Compound	Symmetry	Method	Result
Ac1 Ce2 K3 Se6	C2/m, No. 12	r²SCAN+rVV10 shifted to the HSE06 gap	n(589 nm, E ⊥ ab) 2.02; nb(589 nm) 2.13; n (E ∥ a, λ = 589 nm) 2.13
F8 Fe3 Fr2	C2/m, No. 12	r²SCAN+U shifted to the HSE06 gap	n(589 nm) at 33° from the a axis 1.54; n at 589 nm along the indicatrix axis 14° from the crystallographic c axis 1.55; nb(589 nm) 1.55
zinc phosphorus trisulfide (Zn2P2S6)	R-3, No. 148	r²SCAN+rVV10 shifted to the HSE06 gap	real part of the refractive index at 589 nm with the electric field perpendicular to c 2.76; real part of the refractive index for E ∥ c at 589 nm 2.35
At1 Te1 Y1	Pmmn, No. 59	r²SCAN+rVV10 shifted to the HSE06 gap	n (E ∥ a, λ = 589 nm) 2.86; nb(589 nm) 3.00; real part of the refractive index for E ∥ c at 589 nm 2.67